First-principles data

cobalt iron arsenide CoFeAs [F-43m] by r2SCAN meta-GGA (remark: doubtful) → unit cell volume (Z = 4) 161.8 Å³
CsLiGeP2 [C2/m] by r2SCAN+rVV10 → unit cell volume 507.0 Å³, number of atoms in the cell 20
cubic CaZrO3 [Pm-3m] by WC → unit cell volume 68.85 Å³, number of atoms in the cell 5
SrBF5 [Amm2] by GGA-PBEsol → unit cell volume (Z = 2) 172.3 Å³
intermetallic LaPd2Al3 [P6/mmm] by GGA-PBE → unit cell volume (6 atoms) 113.4 Å³, volume per atom 18.90 Å³
Ba2SnBi2 [P4/mbm] by r2SCAN meta-GGA → unit cell volume 383.2 Å³, number of atoms in the cell 10, volume per atom 38.32 Å³
AuCu2GaTe4 [Amm2] by r2SCAN meta-GGA → unit cell volume 436.4 Å³, number of formula units Z 2
intermetallic Na2Y2Hg3 [I4/mmm] by r2SCAN+rVV10 → unit cell volume 365.0 Å³, number of formula units Z 2, volume per atom 26.07 Å³
FePtCl6·6H2O [P-1] by r2SCAN+U+rVV10 → unit cell volume (26 atoms) 324.5 Å³, volume per atom 12.48 Å³
nickel gold copper antimonide Ni3AuCu2Sb2 [Amm2] by GGA-PBEsol → unit cell volume (16 atoms) 227.6 Å³, volume per atom 14.22 Å³
thallium actinium bismuth oxide TlAcBi2O6 [R3] by r2SCAN meta-GGA → unit cell volume (hexagonal axes, 30 atoms) 502.5 Å³, volume per atom 16.75 Å³
lanthanum niobium oxide LaNbO4 [P-4m2] by r2SCAN+rVV10 → unit cell volume (6 atoms) 75.79 Å³
AgBiP2S6 [P-1] by r2SCAN+D3 → unit cell volume 436.2 Å³, number of formula units Z 2
Pt7Ge [Fm-3m] by GFN1-xTB (tight binding) → unit cell volume 524.1 Å³, number of atoms in the cell 32, volume per atom 16.38 Å³
GeAsSe [Pnna] by r2SCAN+D3(BJ) → unit cell volume 615.2 Å³, number of atoms in the cell 24
La2YFeRu2Si6 [C2] by SG4 → unit cell volume 429.3 Å³, number of atoms in the cell 24, volume per atom 17.89 Å³
Ag3In3SnSb [Pm] by GGA-PBE → unit cell volume (Z = 1) 198.3 Å³
intermetallic Ca2LaLu [P4mm] by DFT-LDA → unit cell volume 133.4 Å³, number of atoms in the cell 4
intermetallic MnFe8Co3Pt4 [P4mm] by PET-OMat-S (machine-learned potential) → unit cell volume (16 atoms) 203.3 Å³
intermetallic Ir2GaAl [P4/mmm] by HSE06 hybrid DFT → unit cell volume 54.38 Å³, number of formula units Z 1, volume per atom 13.60 Å³
intermetallic AuCu2Zn [I-4m2] by SG4 → unit cell volume (8 atoms) 106.7 Å³, volume per atom 13.34 Å³
radium zinc tungsten oxide Ra2ZnWO6 [Fm-3m] by r2SCAN meta-GGA → unit cell volume 560.9 Å³, number of atoms in the cell 40
TlSbS2 [C2/c] by r2SCAN meta-GGA → unit cell volume (Z = 4) 454.4 Å³
CrHfWN3 [P3m1] by HSE06 hybrid DFT → unit cell volume (Z = 1) 59.58 Å³